Simulation summary

Rb2PbAs2O7 [#15] / DFT-r2SCAN / nearest-neighbour As–O distance 1.66 angstrom / nearest-neighbour Pb–O distance 2.52 angstrom / nearest-neighbour Rb–O distance 2.87 angstrom
CaGe2 on ZnO(10-10) / DFT-r2SCAN / interfacial energy -1.65 J/m^2